Simulation summary

* Cs2TiO3 (Cmcm): r2SCAN meta-GGA net moment per formula unit 0.00 μB
* Sr2YFeO6 (Fm-3m): vdW-DF2 (remark: another spin order may be lower) net moment per formula unit 3.0 μB
* Fr2Sr2BiAs (P4mm): r2SCAN+rVV10 net moment per formula unit 0.00 μB
* NdIrInAl3Ga (Fmmm): DFT (PBEsol) (remark: not the ground state) net moment per formula unit 3.35 μB
* kingstonite (Rh3S4): r2SCAN meta-GGA net moment per formula unit 0.00 μB
* TiNBr (Pca2_1): HSE06+D3 net moment per formula unit 0.00 μB
* W2Re2O13 (C2): r2SCAN+U+rVV10 net moment per formula unit 0.00 μB
* Y3Fe2Mg (P4/mmm): r2SCAN meta-GGA (remark: doubtful: it relaxed to a cell whose proportions differ from the given one's by over 8%; another spin order may be lower) net moment per formula unit 3.92 μB
* Ba2ZnCl6 (P2_1/c): r2SCAN+rVV10 net moment per formula unit 0.00 μB
* Ru4Co3Au2 (Fmm2): TM (remark: not the ground state) net moment per formula unit 4.17 μB
* zincblende BAs: r2SCAN meta-GGA net moment per formula unit 0.00 μB
* post-perovskite CaIrO3: DFT (PBEsol) (remark: in its own antiferromagnetic order) net moment per formula unit 0.00 μB
* Mo2CoNi2 (I4mm): AM05 (remark: another spin order may be lower) net moment per formula unit 1.66 μB
* Ba2InTcO6 (Fm-3m): r2SCAN meta-GGA net moment per formula unit 2.0 μB
* TiNbCo4Al2 (P4/mmm): OFR2 (remark: another spin order may be lower) net moment per formula unit 3.00 μB
* LiMgGa2AlTe4 (P2_1/c): r2SCAN+rVV10 net moment per formula unit 0.00 μB